AuInO6Sc2 in P-1, triclinic by r²SCAN+D3(BJ) (remark: doubtful: it includes the strain energy of another functional's geometry) => Sc3AuO6–In3AuO6 mixing energy (P-1 endmembers as reference) 2.079 meV atom⁻¹